DFT results

1. Sr2CaSnSe4 (space group P2/m): r²SCAN+rVV10 (remark: without LO-TO splitting) highest zone-center phonon 204 cm-1
2. GdIrCu (space group Imma): r2SCAN meta-GGA states at the Fermi level per eV per atom of its element (Gd 5d) 0.47, states at the Fermi level per eV per atom of its element (Gd 4f) 0.027, states at the Fermi level per eV per atom of its element (Ir 5d) 0.43, states at the Fermi level per eV per atom of its element (Cu 3d) 0.12